Calculated properties

We ran r²SCAN on Sc3Ru2 (space group #139) and found that its rigidity modulus is 48.4 GPa, its Young modulus is 126 GPa, its Poisson's ratio is 0.30, its density ρ is 6.11 g/cc, its hydrostatic bulk modulus is 98.2 GPa and its A^U is 0.63.